Formula & Space group & System & experiment & Functional & Remark & Result \\
\hline
LiSrBO3 & P21/c & - & - & DFT (r2SCAN) & - & bulk modulus 70 GPa \\
TiCoNi2 & I4/mmm, #139 & - & - & DFT (r2SCAN) & - & quadrupole coupling size (Co) 68.9 MHz; highest NQR line (Co) 14.8 MHz; field gradient Vzz (Ni) -0.22 ×10²¹ V/m²; field gradient's asymmetry (Ni) 0.00; quadrupole coupling size (Ni) 0.850 MHz; highest NQR line (Ni) 0.425 MHz \\
SiH3I & P21/c, #14 & - & - & r2SCAN+rVV10 & - & mean electron mass 0.79 electron masses \\
Mg4Pt2AlSi & P-6m2, #187 & - & - & DFT (r2SCAN) & - & resistivity times mean free path along worst axis 210 ×10⁻¹⁶ Ω m² \\
Ga3AsSeS2 & Cm, #8 & - & - & r2SCAN+rVV10 & - & density 4.392 g/cm³; mean distance to the nearest neighbour 2.463 Å; lattice constant a 6.279 Å; lattice constant b 10.03 Å; lattice constant c 5.749 Å; β of the conventional cell 116.9 ° \\
LaNiSb & P63/mmc & - & - & r2SCAN+rVV10 & - & theoretical band gap 0.00 eV \\
HfSi & Cmcm, #63 & - & HfSi (Pnma): formation enthalpy = -142.26 kJ/mol, or -0.73719 eV/atom & DFT (LDA) & doubtful: it includes the strain energy of another functional's geometry & energy of formation -0.89 eV per atom \\
Co4IrPtPd2Si4 & I-42m, #121 & - & - & MACE-MPA-0 (machine-learned potential) & - & transverse speed of sound in a polycrystal 2.548 km/s; elastic Debye temperature 354.5 K \\
YFe4Ge2 & Pnnm, #58 & - & - & DFT (r2SCAN) & - & volume 15.1 Å³ per atom \\
KVCl2F2 & Cmmm, #65 & - & - & r2SCAN+U & - & electron mass (along a) 7.2 m_e; electron mass (along b) 9.8 m_e \\
3R-NbSe2 & - & - & - & DFT (r2SCAN) & - & contrast of the reflectance between polarisations at 633 nm 5 points \\
CaNiGe & P4/nmm & - & - & PET-OMat-S (machine-learned potential) & - & lowest optical phonon at the zone centre (negative if imaginary) 66.02 cm⁻¹ \\
C14 Laves phase KPb2 & - & - & - & DFT (r2SCAN) & - & shear modulus 12.4 GPa; Young's modulus 32.1 GPa; Poisson ratio 0.29; density 7.12 g/cm³; hydrostatic bulk modulus 25.6 GPa; universal anisotropy index 0.12 \\
Ta5As2P3 & P-6m2, #187 & substitutional Si impurity at the As site (SiAs), 1 in 6 & - & DFT (r2SCAN) & - & lattice constant a 3.344 Å; lattice constant c 16.89 Å; mean distance from the doped site to its 6 nearest neighbours 2.597 Å; change in volume per atom -0.186 % \\
CuPtWO6 & Pc, #7 & - & - & r2SCAN+U & - & electrons per atom (filled shells, Cu 3d) 9.2; band centre from the valence band top (filled shells, Cu 3d) -3.77 eV; electrons per atom (filled shells, Pt 5d) 7.5; band centre from the valence band top (filled shells, Pt 5d) -3.92 eV; electrons per atom (filled shells, W 5d) 3.0; band centre from the valence band top (filled shells, W 5d) -5.10 eV \\
YbCl2 & Pbca & at 300 K & - & DFT (r2SCAN) & - & frequency below which heat is carried (50%) 30 cm-1; frequency below which heat is carried (90%) 81 cm-1 \\
PdTl2 & I4/mcm & - & - & DFT (r2SCAN) & - & density 12.65 g/cm³; energy above competing phases 5 meV/atom; cohesive energy 2.92 eV/atom; states at Fermi level 0.40 per eV per atom \\
LaOF & P4/nmm, #129 & - & - & r2SCAN+rVV10 & - & theoretical band gap 4.92 eV \\
K2Tl3InI6 & C2 & - & - & hybrid DFT (HSE06) & - & elastic Debye temperature 103.0 K \\
Cs5AgO2Te & P4/mmm & - & - & DFT-PBEsol & - & lowest optical phonon at the zone centre (negative if imaginary) 31.90 cm⁻¹ \\
Ag2GeSeS2 & Cmc21, #36 & - & - & HSE06 + spin-orbit coupling & - & undoped Seebeck coefficient (a, 900 K) -590 μV/K; undoped Seebeck coefficient (b, 900 K) -573 μV/K; undoped Seebeck coefficient (c, 900 K) -562 μV/K \\
Mn2Mo3O8 & P63mc & - & - & r2SCAN+U and HSE06 & - & largest longitudinal e 0.31 C/m²; largest longitudinal d 2.3 pC/N; largest shear d 5.3 pC/N; size of hydrostatic d 1.3 pC/N; largest longitudinal g 20.2 mV m/N; largest thickness coupling k2 0.4 % \\
ScRhCuZn & I-4m2, #119 & - & - & DFT (r2SCAN) & - & theoretical band gap 0.00 eV \\
double perovskite Ba2ScTaO6 & Fm-3m & Nd on Sc's site, in the growth that favours it most & - & r2SCAN with HSE06 band edges & - & formation energy with Fermi level in mid gap 0.93 eV \\